Computed values

Formula; Functional; Remark; Density [g/cm³]; Young's modulus [GPa]; Mean coordination of the cations; Mean bond length [Å]; Energy of formation [eV per atom]
amorphous Zn77In23 oxide; r2SCAN+rVV10; a learned potential made the glass; 5.865; 86.281; 4.346; 2.025; -1.575